Simulation summary

WSi₂ [Pnma, No. 62] was studied in mBEEF, where its near-Fermi-level density of states (DOS, window half-width ≈ 0.4 eV) equals 0.098 states/eV per atom. Within r²SCAN, Nb₇W₅ [Cmmm, No. 65] is found to have a near-Fermi-level density of states (DOS, window half-width ≈ 0.4 eV) of 0.825 states/eV per atom. Within r²SCAN, a neutral missing Ge atom (v_Ge) in Sc₄GeSe₃ [I4/mmm, No. 139] (supercell size: 32 atoms) is found to have a near-Fermi-level density of states (DOS, window half-width ≈ 0.4 eV) of 0.513 states/eV per atom. Within AM05, Sr₃CaRuN₄ [P1, No. 1] is found to have a near-Fermi-level density of states (DOS, window half-width ≈ 0.4 eV) of 0.444 states/eV per atom. Within GGA-PBEsol, a neutral missing La atom (v_La) in LaPdGa [P6̄m2, No. 187] (supercell size: 36 atoms) is found to have a near-Fermi-level density of states (DOS, window half-width ≈ 0.4 eV) of 0.763 states/eV per atom. Within r²SCAN, Pd₂Sn₂Te₇Se [P1, No. 1] is found to have a near-Fermi-level density of states (DOS, window half-width ≈ 0.4 eV) of 0.430 states/eV per atom. An As-for-Se substitution (As_Se) (site 2 of 4) in TaWSe₂Te₂ [P3m1, No. 156] (1-in-12 replacement) was studied in rVV10, where its near-Fermi-level density of states (DOS, window half-width ≈ 0.4 eV) equals 0.439 states/eV per atom. NbRhNi₂ [P4/mmm, No. 123] was studied in WC, where its near-Fermi-level density of states (DOS, window half-width ≈ 0.4 eV) equals 0.653 states/eV per atom. A neutral missing C atom (v_C) (site 2 of 6) in GeSi₃C₃Sn [P3m1, No. 156] (supercell size: 48 atoms) was studied in HSE12s, where its near-Fermi-level density of states (DOS, window half-width ≈ 0.4 eV) equals 0.103 states/eV per atom. UPd₂Si₂ [I4/mmm, No. 139] (+3.6% biaxial strain parallel to (001)) was studied in GGA-PBEsol, where its near-Fermi-level density of states (DOS, window half-width ≈ 0.4 eV) equals 1.597 states/eV per atom, its total energy per atom referenced to zero strain equals 23.62 meV atom⁻¹ and its average in-plane stress (σ_xx + σ_yy)/2 (tensile > 0) equals 5.319 GPa. Within r2SCAN+D3(BJ)+SOC, Ti₂Si [I4/mcm, No. 140] is found to have a near-Fermi-level density of states (DOS, window half-width ≈ 0.4 eV) of 0.544 states/eV per atom. Within GGA-PBEsol, a Li-for-Hf substitution (Li_Hf) in rock-salt HfN [Fm3̄m, No. 225] (Li doping level: 25%) is found to have a near-Fermi-level density of states (DOS, window half-width ≈ 0.4 eV) of 0.119 states/eV per atom.